DFT results

Crystal, Space group, Theory, Result
In3S4, No. 65, DFT-LDA, unit cell volume (14 atoms) 307.9 Å³
Y-123, No. 47, rVV10, unit cell volume 178.8 Å³; number of atoms in the cell 13
Ag3B5O9, No. 5, hybrid DFT (HSE06), conventional cell volume (34 atoms) 382.8 Å³
pyrite-type rhodium diselenide, No. 205, r2SCAN0, volume of the conventional unit cell (12 atoms) 220.3 Å³